First-principles data

According to r2SCAN, lanthanum manganese germanide (LaMn2Ge2) (No. 139) has an electric field gradient Vzz at La of 0.56 ×10²¹ V/m², a ηQ(La) of 0.00, a magnitude of e²qQ/h at the La site of 2.80 MHz, a max. NQR freq. (La) of 0.600 MHz, an electric field gradient Vzz at Mn of -0.26 ×10²¹ V/m² and a ηQ(Mn) of 0.45.